DFT-r2SCAN gives SrCa2Cu2Ge2 (R-3m) a conventional cell volume (hexagonal axes) of 493.3 Å³ and a number of formula units Z of 3. HSE12s predicts that Ba2PdHg3Ga4 (P-4m2) has a conventional cell volume of 246.6 Å³ and a number of atoms in the cell of 10. PET-OMat-S (machine-learned potential) predicts that NaYNi4Si2 (P-6m2) has a conventional cell volume of 132.8 Å³, a number of formula units Z of 1 and a volume per atom of 16.60 Å³. DFT-r2SCAN gives Th2FeSi3 (P6/mmm) a conventional cell volume (Z = 2) of 241.3 Å³ and a volume per atom of 20.11 Å³. AM05 predicts that NbRhBi (F-43m) (remark: doubtful) has a conventional cell volume of 245.1 Å³ and a number of formula units Z of 4. DFT (LDA) predicts that SiGe (C2/m) has a conventional cell volume (16 atoms) of 334.9 Å³. DFT-PBEsol predicts that γ-Ge3N4 (Fd-3m) has a conventional cell volume (Z = 8) of 561.2 Å³. MACE-MPA-0 (machine-learned potential) predicts that Cu3AsSe4 (Fmm2) has a conventional cell volume (Z = 4) of 711.7 Å³ and a volume per atom of 22.24 Å³. DFT-r2SCAN predicts that TiIrGe (Pnma) has a conventional cell volume (Z = 4) of 182.8 Å³. HSEsol gives ScAg5 (C2/m) a conventional cell volume of 209.4 Å³ and a number of formula units Z of 2. DFT-r2SCAN gives Ca2Y4Ir4Ge3Si3 (Cm) a conventional cell volume of 629.8 Å³ and a number of atoms in the cell of 32. DFT-PBEsol gives Ti5VC6 (C2/m) a conventional cell volume of 232.4 Å³ and a number of atoms in the cell of 24.